With r2SCAN, we obtain for trigonal BaAs2O6 in P-31m, #162 (at 300 kelvin) a phonon thermal conductivity in the a direction inside one 100 nm grain of 10 W/m·K, a grain-interior phonon thermal conductivity parallel to b at 100 nm grain size of 10 W/m·K and a c-axis lattice thermal conductivity of a single 100 nm grain of 3.2 W/m·K. Calculations on monoclinic potassium erbium double sulfate in P21/c, #14 (at 300 kelvin) with r2SCAN yield a grain-interior phonon thermal conductivity parallel to b at 100 nm grain size of 0.72 W/m·K.